First-principles data

PaCoLiO4 [Imma, no. 74] was studied in r2SCAN+U, where its electron effective mass along b equals 4.0 m₀ and its electron effective mass along a equals 33 m₀.
Within r²SCAN, Zr3O3N2 [Cm, no. 8] is found to have an electron effective mass along b of 0.41 m₀, an effective mass of electrons at an angle of 11° to the normal of the ab plane of 1.9 m₀ and an effective electron mass at 11° to the a direction of 8.1 m₀.
Within r2SCAN+rVV10, CdSrNa2As2 [Pmc2_1, no. 26] is found to have an electron effective mass along a of 0.082 m₀, an electron effective mass along c of 0.094 m₀ and an electron effective mass along b of 0.11 m₀.
Within r2SCAN+rVV10, Tl2CuNbS4 [Fddd] is found to have an electron effective mass along a of 0.84 m₀, an electron effective mass along c of 0.90 m₀ and an electron effective mass along b of 0.90 m₀.
Within r²SCAN, Mg3TiO8B2 [Pmc2_1, no. 26] is found to have an electron effective mass along a of 2.3 m₀ and an electron effective mass along c of 18 m₀.
Within r²SCAN, Bi2Ni2TiMg [I-42d, no. 122] is found to have an electron eff. mass (ab plane) of 0.84 m₀ and an electron effective mass along c of 4.0 m₀.
SrO2 [Immm, no. 71] was studied in r²SCAN, where its electron effective mass along b equals 0.35 m₀, its electron effective mass along a equals 0.75 m₀ and its electron effective mass along c equals 5.1 m₀.
Within r2SCAN+U, InVF4 [C2/c] is found to have an out-of-plane (⊥ ab) electron effective mass m* of 15 m₀ and an electron effective mass along b of 23 m₀.